compound, space group, functional, result
Ir2SnS3, P2_1, r²SCAN+rVV10, unit cell volume (Z = 2) 203.4 Å³
Ti6Ni3La4Ca8N18, C2/m, DFT (r2SCAN), volume of the unit cell (78 atoms) 1149 Å³
Ti2HfN3, P-3m1, DFT (r2SCAN), unit-cell volume 61.44 Å³; number of formula units Z 1
FeCo2SbO6, R3, r²SCAN+U, cell volume V (hexagonal axes) 324.0 Å³; number of formula units Z 3
AlIn2P2As, I-4m2, DFT (r2SCAN), unit-cell volume (Z = 2) 295.7 Å³; volume per atom 24.64 Å³
MoWN, P4/nmm, r²SCAN+SOC, cell volume V 71.67 Å³; number of formula units Z 2; volume per atom 11.94 Å³
TiNi2Zn3, Fd-3m, DFT (r2SCAN), volume of the conventional unit cell 1288 Å³; number of atoms in the cell 96
Na2CsAs, Fm-3m, DFT-PBEsol, volume of the unit cell 450.3 Å³; number of atoms in the cell 16; volume per atom 28.15 Å³
PdSr4O6, R-3c, DFT (r2SCAN), "unit-cell volume (hexagonal axes, 66 atoms) 974.8 Å³"
SrCu2CdSb2, P-3m1, DFT (r2SCAN), unit cell volume (Z = 1) 137.0 Å³; volume per atom 22.84 Å³
MnRuOs3, Cmcm, DFT (r2SCAN), volume of the conventional unit cell 272.4 Å³; number of atoms in the cell 20
PbCuRhTi, F-43m, DFT (LDA), cell volume 245.8 Å³; number of formula units Z 4
AlMg2NaS4, I-42m, MACE-MPA-0 (machine-learned potential), unit-cell volume 368.6 Å³; number of formula units Z 2
Tm4AsS3, Pm-3m, r²SCAN+rVV10, cell volume (8 atoms) 164.3 Å³
Ga3PtLa, Fmm2, DFT-PBEsol, cell volume (20 atoms) 392.1 Å³
Zr3AsS4, R-3m, DFT (r2SCAN), "cell volume V (hexagonal axes, 24 atoms) 555.4 Å³"
YNbSi, P4/nmm, r²SCAN+D3(BJ), unit cell volume 122.9 Å³; number of formula units Z 2
Tl3AsSe3, R3m, PET-OMat-S (machine-learned potential), "conventional cell volume (hexagonal axes, Z = 3) 658.5 Å³"
ReNaO4, I4_1/amd, MACE-MPA-0 (machine-learned potential), volume of the unit cell 420.8 Å³; number of atoms in the cell 24
AlF3, Cmmm, DFT (r2SCAN), cell volume (16 atoms) 198.6 Å³; volume per atom 12.41 Å³
NiPt2Y3, P4/mmm, r²SCAN+rVV10, volume of the conventional unit cell (Z = 1) 121.5 Å³; volume per atom 20.25 Å³
Bi2Te3-type In2Te3, R-3m, optB86b-vdW, unit-cell volume (hexagonal axes) 459.8 Å³; number of formula units Z 3
CuZnSc4Mg4, Cmmm, DFT (r2SCAN), unit cell volume (20 atoms) 419.9 Å³; volume per atom 20.99 Å³
Pt3Rh12Co, P4/mmm, DFT (r2SCAN), unit-cell volume (Z = 1) 222.6 Å³
AlSr2SbO6, P6_3mc, DFT (r2SCAN), unit cell volume (Z = 2) 251.8 Å³
Al3RhIr2Hf3, P-62m, DFT (r2SCAN), unit cell volume (9 atoms) 152.2 Å³
Ir4GeSi3, R3, DFT-PBE, volume of the unit cell (hexagonal axes) 334.0 Å³; number of formula units Z 3
Ga2Mn, P4/mmm, optPBE-vdW, cell volume (3 atoms) 48.67 Å³
NiCoY6Te2, Pm, hybrid DFT (HSE06), conventional cell volume 259.7 Å³; number of formula units Z 1; volume per atom 25.97 Å³
Al2ClBr5, Pm, HSE06+D3, unit cell volume (8 atoms) 299.0 Å³
InRbH4, I-4m2, MACE-MPA-0+D3(BJ) (machine-learned potential), volume of the conventional unit cell 217.7 Å³; number of formula units Z 2
Ge4SSeTe2, Pmm2, SevenNet-l3i5 (machine-learned potential), cell volume 208.8 Å³; number of formula units Z 1